Computed values

Formula; Symmetry; System; Method; Result
Ca5LaTe6; C2/m; -; r2SCAN+rVV10; theoretical band-gap energy (incl. SOC) 0.00 eV
YAlPAs; P3m1; -; EV93; "ε∞ (isotropic average) 8.117; direction-averaged n(0) 2.849"
NaClF2; R-3m; -; G0W0 from HSE06; "minimum direct G0W0 band gap (HSE06 starting point) 7.54 eV; difference between the lowest direct and fundamental band gaps (E_dir − Eg) from G₀W₀ on top of HSE06 0.10 eV"
Ti3Pt3Ge2Si; Imm2; +0.8% biaxial strain in the (001) plane; DFT-HSE06; theoretical bandgap 1.62 eV
Ag2GeSiS4; Pmn21; -; DFT-r2SCAN; "energy above the hull (EAH) 40 meV/atom; cohesive energy Ec 3.66 eV per atom; theoretical density 4.24 g/cm3"
BaAg2SnS4; I222; -; DFT-r2SCAN; "electron polaron coupling constant α 1.25; polaron binding energy E_pol (electron) 28 meV; electron polaron effective mass 0.39 m0; valence-band Fröhlich constant 1.52; E_bind of the hole polaron 34 meV; polaron-renormalized hole effective mass 0.63 m0"
PdFe8Pt; Cmmm; -; PET-OMat-S (machine-learned potential); lowest zone-center optical phonon frequency (negative if imaginary) -31.22 cm-1
Cs3Ce3PuSe8; R-3m; -; r2SCAN+rVV10; density of states at the Fermi energy including spin-orbit interaction 1.12 per eV per atom
K6EuBr8; Fm-3m; -; r2SCAN+rVV10; "energy above the hull (EAH) 18 meV/atom; cohesive energy Ec 3.36 eV per atom; theoretical density 3.06 g/cm3"
LaAuO3; P21/m; at 300 K; DFT-r2SCAN; "cubic anharmonic force as a percentage of the harmonic force at classical thermal displacements 16; Γ_4ph as a percentage of Γ_total for heat-carrying phonons 3; percentage of lattice thermal conductivity from wave-like tunnelling 2"
SrYAlS4; P21/m; -; DFT-HSE06; "theoretical minimum direct band gap 2.86 eV; theoretical band-gap energy (incl. SOC) 2.66 eV"
AgGa2AsSe2; I-4m2; Ga on Ag's site; r2SCAN+rVV10 with HSE06 band edges; "unpaired electron number in the q = +2 state 0.00; unpaired electron number in the q = +1 state 1; unpaired electron number in the q = 0 state 0.00"